Calculated properties

lanthanum nickel gallium silicide (La$_{2}$NiGaSi$_{2}$) in Imm2 by r2SCAN meta-GGA -> conventional cell volume 258.4 Å³, number of atoms in the cell 12
ThP$_{2}$Se$_{6}$ in P4$_{2}$/m by r²SCAN+D4 -> unit cell volume (Z = 2) 527.2 Å³
NiIrGe2 in Pmn21 by r2SCAN meta-GGA -> unit cell volume (8 atoms) 116.8 Å³, volume per atom 14.60 Å³
Ga2NP in P3m1 by PBE+D3 (remark: doubtful) -> unit cell volume 126.3 Å³, number of atoms in the cell 8
Co-Cu compound CoCu in P-6m2 by GGA-PBEsol -> cell volume V (Z = 1) 21.80 Å³
Ca$_{3}$SeC$_{3}$ in P-6m2 by r2SCAN meta-GGA -> unit cell volume 132.9 Å³, number of atoms in the cell 7
Ru-Al compound Ru$_{2}$Al$_{3}$ in I4/mmm by GGA-PBEsol -> conventional cell volume (10 atoms) 134.5 Å³
lithium iron silicide (LiFe$_{6}$Si$_{4}$) in R-3m by GGA-PBEsol -> cell volume (hexagonal axes) 381.3 Å³, number of atoms in the cell 33
NaIn2GaF6 in Fm-3m by GGA-PBE -> unit cell volume (40 atoms) 629.6 Å³, volume per atom 15.74 Å³
Ta-Ti-In compound Ta$_{5}$TiIn$_{2}$ in I4/mmm by PET-OMAD-S (machine-learned potential) -> cell volume V 291.8 Å³, number of formula units Z 2
HfY$_{8}$N$_{8}$F$_{2}$ in C2/m by r²SCAN+rVV10 -> unit cell volume (114 atoms) 1591 Å³
LaPS in Pnma by GGA-PBEsol -> cell volume 533.7 Å³, number of atoms in the cell 24
zirconium nickel phosphide (Zr$_{4}$Ni$_{3}$P$_{8}$) in P-4m2 by SevenNet-l3i5 (machine-learned potential) -> volume of the unit cell 228.9 Å³, number of formula units Z 1
SiGeS4 in I41/a by HSE06+D3(BJ) -> volume of the unit cell 497.7 Å³, number of formula units Z 4
Ba2SiTe2S2 in P-1 by r²SCAN+rVV10 -> conventional cell volume (Z = 2) 454.2 Å³
Mg3B2Te6 in R-3c by r2SCAN meta-GGA -> volume of the conventional unit cell (hexagonal axes) 2310 Å³, number of atoms in the cell 66